DFT results

1T-HfS2 (P-3m1), +3% uniaxial strain along [1-100] by GW (G0W0 from HSE06) → calculated minimum direct band gap 3.044 eV
La2Si3O9 (P63/m) by r2SCAN shifted to the HSE06 gap → energy at which direct absorption first reaches 1 per micrometre 6.49 eV, calculated absorption onset energy minus bandgap 0.38 eV, energy at which direct absorption first reaches 10 per micrometre 7.12 eV, optical absorption coefficient for vertical transitions at a wavelength of 589 nm 0.00 per μm, η_max of an ideal 0.5 μm thick solar cell (direct transitions only) 0.0 %
trinickel silicide (Ni3Si) (Pm-3m) by DFT (r2SCAN) → E_form -0.4 eV atom⁻¹; vs experiment: formation enthalpy -0.386 eV/atom (298 K)
Pm-3m CuAu3(100)/P42/mnm germanium dioxide (100) by r2SCAN+rVV10 → shortest distance across the interface 1.99 Å, interfacial dipole energy -1.39 eV
MnFe2PdNi2, slab cut parallel to the (110) plane, about 7 Å thick (on the ordered crystal's own axes), with Pt for the outermost Mn by DFT (PBEsol) → D(E) averaged from about 0.2 eV below to about 0.2 eV above EF 1.055 states/eV per atom, spin polarisation in the vicinity of the Fermi level -55.05 %, largest on-site spin moment 3.125 μB
Mn2GeTe4 (Pnma) by r2SCAN+rVV10 → calculated band gap with SOC 0.00 eV
Ca(PF6)F (P-1) by DFT (r2SCAN) → Fröhlich coupling constant α for electrons 4.49, Eb (electron polaron) 251 meV, electron effective mass including polaronic renormalisation 2.0 m₀, αh 37.1, average LO phonon energy 52 meV
Sc2HfZr (R3m) by DFT (r2SCAN) → mean atomic volume 24 Å3/atom
PbIn2Br4 (C2/m) by r2SCAN+rVV10 → formation energy relative to the convex hull 41 meV atom⁻¹, cohesive energy per atom 2.89 eV atom⁻¹, calculated density 5.47 g/cm3, DFT+SOC formation energy -0.795 eV atom⁻¹
SrMgIn2Ga (I-4m2) by DFT (r2SCAN) → absorption cross section per unit volume of a small sphere in water from 400 to 700 nm 13 μm²/μm³, absorption cross section per unit volume of a small sphere in water from 700 to 1350 nm 4.9 μm²/μm³
scandium pyrogermanate (Sc2Ge2O7) (C2/c), on the lattice of Al2Ge2O7 by DFT (r2SCAN) → calculated energy gap 4.6 eV
Sc3Ru2Ga (P4/mmm) by DFT (r2SCAN) → electric field gradient (EFG) Vzz at ruthenium nuclei 1.89 ×10²¹ V/m², (Vxx − Vyy)/Vzz at the Ru site 0.00, Ru quadrupolar coupling constant CQ (absolute value) 21.0 MHz, maximum ruthenium nuclear quadrupole resonance (NQR) frequency 6.30 MHz, electric field gradient (EFG) Vzz at gallium nuclei -2.82 ×10²¹ V/m², (Vxx − Vyy)/Vzz at the Ga site 0.00
NdCdPO (R-3m) by DFT (r2SCAN) → mean Bader charge on neodymium atoms 2.07 e, mean Bader charge on cadmium atoms 0.58 e, mean Bader charge on phosphorus atoms -1.23 e, mean Bader charge on oxygen atoms -1.41 e
Nd3Sb5O12 (I-43m) by DFT (r2SCAN) (remark: without LO-TO splitting) → highest phonon wavenumber at q = 0 (without LO–TO splitting) 684 cm^-1
CuAlGeSe4 (I-4) by DFT (r2SCAN) → formation energy relative to the convex hull 0.0 meV atom⁻¹, cohesive energy per atom 3.64 eV atom⁻¹, calculated density 4.85 g/cm3; vs experiment: CuAlGeSe4 (tetragonal): density 4.75 g/cm³ (experimental density)
Ti8IrSi2 (C2/m) by DFT (r2SCAN) → absorption cross section per unit volume of a small sphere in water from 400 to 700 nm 14 μm²/μm³, absorption cross section per unit volume of a small sphere in water from 700 to 1350 nm 4.7 μm²/μm³